Computed values

## Rh2GaTe (space group P4/nmm)
PBE results
cell volume V (Z = 2): 158.4 Å³
volume per atom: 19.80 Å³

## lanthanum copper oxytelluride (space group P4/nmm)
AM05 results
cell volume: 157.7 Å³
number of atoms in the cell: 8

## Na2CuMnF7 (space group Imma)
PBE+U results
volume of the conventional unit cell: 584.3 Å³
number of formula units Z: 4
volume per atom: 13.28 Å³

## lithium thiogallate (space group Pmn21)
PET-OMat-S (machine-learned potential) results
conventional cell volume (Z = 2): 166.2 Å³
volume per atom: 20.77 Å³

## HgZn4SeTe4 (space group Cm)
MACE-MPA-0 (machine-learned potential) results
cell volume V: 596.3 Å³
number of formula units Z: 2
volume per atom: 29.82 Å³

## Sc3H2FBr3I3 (space group Cm)
r2SCAN+D3(BJ) results
volume of the unit cell: 530.8 Å³
number of atoms in the cell: 24

## YCu3Te3 (space group R-3)
PBEsol results
volume of the unit cell (hexagonal axes): 955.5 Å³
number of formula units Z: 6
volume per atom: 22.75 Å³

## K2ScBiTe4 (space group P2/m)
SCAN results
unit cell volume: 276.8 Å³
number of formula units Z: 1

## Y2Ga2AlSb5 (space group R3m)
r2SCAN+D3(BJ) results
unit cell volume (hexagonal axes): 996.9 Å³
number of formula units Z: 3

## SrCd3Ti4O12 (space group Im-3)
r2SCAN results
volume of the conventional unit cell: 448.8 Å³
number of atoms in the cell: 40
volume per atom: 11.22 Å³

## WMoO6 (space group P21)
r2SCAN+U results
cell volume V: 211.4 Å³
number of atoms in the cell: 16

## nitratine (sodium nitrate)
r2SCAN results
unit cell volume (hexagonal axes, 30 atoms): 361.6 Å³
volume per atom: 12.05 Å³

## RaCe2VO5 (space group Immm)
r2SCAN+U results
unit-cell volume (Z = 2): 280.4 Å³

## strontium lanthanum aluminate (space group I4mm)
r2SCAN results
unit cell volume (Z = 2): 177.4 Å³

## Zn3CdS3Se (space group Cm)
optB88-vdW results
unit cell volume (16 atoms): 361.4 Å³

## LiTaO2 (space group P63/mmc)
SCAN results
volume of the conventional unit cell (Z = 2): 75.04 Å³